Calculated properties

Crystal & Symmetry & System & Theory & Remark & Result \\
\hline
NaCa$_{2}$InCl$_{6}$ & R3 & - & r²SCAN & - & volumetric mass density 2.522 g cm⁻³; mean nearest-neighbour distance 2.771 Å; lattice parameter along the a axis 7.255 Å; lattice constant c 18.66 Å; average distance from the Na site to its 6 nearest neighbors 2.887 Å \\
Sb$_{4}$Se$_{3}$S$_{3}$(010) slab & Pmc2$_{1}$ & S-terminated, with Sb, S, Se and Sb beneath, from the bulk band edges & r2SCAN+rVV10 & - & E$_{vac}$ − E$_{VBM}$ 6.1 eV \\
barium iron tantalate & P4/mmm & P4/mmm-type order, 33% pairs of dissimilar atoms & PET-OMat-S (machine-learned potential) & - & V/N 14 Å^3/atom \\
Ag$_{2}$GeSbTe$_{4}$ & P2/m & - & r2SCAN+rVV10 & - & C$_{11}$ 100 GPa; C$_{12}$ 38.9 GPa; C$_{13}$ 48.7 GPa; C$_{22}$ 99.4 GPa; C$_{23}$ 48.8 GPa; C$_{33}$ 83.2 GPa \\
MoCo & P4/mmm & +1% biaxial strain in the (001) plane & r²SCAN & - & lowest optical phonon frequency at Γ (imaginary shown as negative) 174.8 1/cm \\
Tl$_{2}$SnSTe$_{2}$ & P3m1 & - & GGA-PBEsol & - & lowest optical phonon frequency at Γ (imaginary shown as negative) 41.42 1/cm \\
NaBaEuSi$_{3}$O$_{9}$ & P2$_{1}$2$_{1}$2$_{1}$ & - & r²SCAN & - & G-modulus 37.5 GPa; elastic modulus 96.8 GPa; Poisson ratio 0.29; volumetric mass density 4.42 g cm⁻³; bulk modulus 76.9 GPa; universal anisotropy index (5G_V/G$_{R}$ + K$_{V}$/K$_{R}$ − 6) 0.25 \\
HfPd$_{5}$ & Cmmm & - & r²SCAN & - & free-carrier plasma energy without interband screening 4.31 eV; smallest principal Drude plasma energy ħω_p 3.94 eV; lowest plasmon frequency 9.24 eV; solar absorptance α$_{s}$ (opaque) 42 %; visible light transmittance of a 10 nm film 17 %; hyperbolic bandwidth 0.00 eV \\
Sr$_{2}$CoScAsO$_{3}$ & P4/nmm & - & r²SCAN & - & C$_{11}$ 186 GPa; C$_{12}$ 81.1 GPa; C$_{13}$ 62.1 GPa; C$_{33}$ 138 GPa; C$_{44}$ 57.6 GPa; C$_{66}$ 74.5 GPa \\
ThGe & Pnma & - & r²SCAN & - & formation enthalpy -0.8 eV per atom \\
MgRu3Si2 & P4/mmm & - & r²SCAN & metallic, and in good metals electrons carry most of the heat & ratio of bulk to shear moduli (K/G) 1.94; compressional wave velocity 6.45 km/s; shear-wave speed c$_{s}$ 3.57 km/s; average acoustic velocity 3.97 km/s; Debye temperature T$_{D}$ 501 K; minimum lattice contribution to the thermal conductivity 1.4 W/m·K \\
Ru$_{4}$Al$_{3}$B$_{2}$ & P4/mmm & holes & r2SCAN with spin–orbit coupling & The undoped crystal's own electrons and holes change the coefficient by 10 μV/K or more up to 10²¹ per cm³ at 300 K, up to 10²¹ at 600 K and up to 10²¹ at 900 K, and the second set's often at heavier doping and lower temperature too. Those values hang on the overlap, and on giving electrons and holes the same relaxation time. r2SCAN can close a real gap. HSE06 gives these bands no gap & maximum PF/τ at 300 K 0.0017 ×10¹⁰ W/(m K² s); maximum PF/τ at 600 K 0.25 ×10¹⁰ W/(m K² s); maximum PF/τ at 900 K 0.95 ×10¹⁰ W/(m K² s) \\
Nb$_{2}$V$_{4}$Ga$_{3}$C$_{3}$ & C2/c & - & r²SCAN & - & Ga 4p PDOS per atom integrated over occupied states 2.3; barycentre of the filled part of the Ga 4p band referenced to the Fermi energy -3.52 eV; C 2p PDOS per atom integrated over occupied states 3.2; barycentre of the filled part of the C 2p band referenced to the Fermi energy -4.70 eV \\
Pb4Zr3TiO12 & Pm & O vacancy, site 1b at 0.11 0.5 0.43, in the growth that favours it most & r2SCAN with HSE06 band edges & further charges may be stable; The perfect crystal gains by a distortion that a defect or a carrier set off in another calculation, so it is probably unstable at 0 K, and these numbers are for the undistorted form & defect formation energy at the valence band maximum (q = +2) -3.52 eV; defect formation energy at the valence band maximum (q = 0) 2.51 eV \\
Sr$_{2}$Pd$_{4}$ZnGa$_{3}$ & P$\bar{4}$m2 & - & r²SCAN & - & bulk modulus B$_{0}$ 87 GPa \\
MgCoSi$_{2}$ & Cmcm & - & r²SCAN & - & magnitude of C$_{Q}$(Co) 15.3 MHz; highest-frequency Co NQR line 3.13 MHz; Si-site V$_{zz}$ 4.06 ×10²¹ V/m²; EFG asymmetry parameter η at the Si site 0.08 \\
Cr$_{4}$Mn$_{3}$ & I4/mmm & - & r²SCAN & - & G-modulus 81.2 GPa; elastic modulus 188 GPa; Poisson ratio 0.16; volumetric mass density 6.30 g cm⁻³; bulk modulus 91.9 GPa; universal anisotropy index (5G_V/G$_{R}$ + K$_{V}$/K$_{R}$ − 6) 0.32 \\
Tl$_{2}$NbIO$_{6}$ & R3m & - & WC & doubtful: it includes the strain energy of another functional's geometry & enthalpy of mixing ΔH$_{mix}$ from the R3m end members TlIO$_{3}$ and TlNbO$_{3}$ 72.89 meV/atom \\
Sr3CaCu4O8 & Pmmm & - & r²SCAN & - & formation energy relative to the convex hull 17 meV/atom; E$_{coh}$ 4.80 eV per atom; volumetric mass density 5.56 g cm⁻³ \\
Ag$_{2}$MgScF$_{7}$ & Imm2 & - & r²SCAN & - & Mg-site V$_{zz}$ -1.06 ×10²¹ V/m²; EFG asymmetry parameter η at the Mg site 0.11; magnitude of C$_{Q}$(Mg) 5.10 MHz; highest-frequency Mg NQR line 1.53 MHz; Sc-site V$_{zz}$ 2.21 ×10²¹ V/m²; EFG asymmetry parameter η at the Sc site 0.59 \\
DyIrSi & Pnma & - & r²SCAN & - & real part of the dielectric function at 633 nm 6.1; imaginary permittivity ε″ at 633 nm 13 \\
monoclinic KBiP2S6 & P21, No. 4 & - & r2SCAN with spin–orbit coupling & - & spin-splitting energy ΔE (VB) 3 meV; valence-band spin-splitting coefficient α 0.08 eV Å; conduction band spin-splitting energy 130 meV \\
Ta$_{4}$NbGeB$_{2}$ & I4/mcm & - & r²SCAN & - & ⟨ε$_{2}$^inter⟩ (800–2500 nm) 33 \\
PbMgNpO6 & P-31c & - & r²SCAN & - & conduction-band effective mass parallel to the ab plane 3.5 m0; electron effective mass along the c axis 1.8 m0 \\